Calculated properties

We ran r2SCAN + SOC on NbV3O10 (space group P-4m2) and found that its intrinsic σ/τ along the a axis at 900 K is 0.0013 ×10¹⁸ per Ω m s and its intrinsic c-axis conductivity normalised by the relaxation time τ at 900 K is 0.00022 ×10¹⁸ per Ω m s.